DFT results

L12 Ni3Al, +1.6% (001) biaxial strain, out-of-plane dimension fixed | r2SCAN | lowest optical phonon at the zone centre (negative if imaginary): 204.0 cm⁻¹
V5Pd intermetallic [Cmmm], uniaxially strained by -2.25% along [001], zero transverse strain | r2SCAN | lowest optical phonon at the zone centre (negative if imaginary): 143.7 cm⁻¹
SrCa2TeO6 [R-3] | r2SCAN+D4 | lowest optical phonon at the zone centre (negative if imaginary): 146.6 cm⁻¹ | mean electronic relative permittivity: 3.329 | long-wavelength refractive index (mean over directions): 1.825 | birefringence (extraordinary less ordinary index): -0.002
In2B3N5 [I-4m2], at 2 GPa | PBEsol | lowest optical phonon at the zone centre (negative if imaginary): 37.11 cm⁻¹
W2Re intermetallic [Cmmm] | MACE-MPA-0 (machine-learned potential) | lowest optical phonon at the zone centre (negative if imaginary): 91.61 cm⁻¹
lanthanum indium selenide LaInSe2 [R3m] | HSE06 | lowest optical phonon at the zone centre (negative if imaginary): 37.78 cm⁻¹
potassium copper oxide KCuO [Cmcm] | HSE03 | lowest optical phonon at the zone centre (negative if imaginary): 15.17 cm⁻¹
Sc2GeTe [P63/mmc], uniaxial strain ∥ [11-20]: +2.4% | PBEsol | lowest optical phonon at the zone centre (negative if imaginary): 77.78 cm⁻¹